Within PBEsol, the (001) facet of Co4Ni intermetallic (Immm) (6.1 Å film) is found to have a density of states within about 0.2 eV of the Fermi energy of 1.129 states/eV per atom, a near-E_F spin polarization of -73.11 % and a maximum local spin moment of 1.791 μB.
the bismuth copper oxide BiCuO4 (Cmmm) (+1% biaxial strain in the (001) plane) was studied in HISS (remark: doubtful: it relaxed to a cell whose proportions differ from the given one's by over 8%), where its density of states within about 0.2 eV of the Fermi energy equals 0.153 states/eV per atom, its strain-induced change in total energy equals 2.231 meV per atom and its average in-plane stress (tensile positive) equals 3.149 GPa.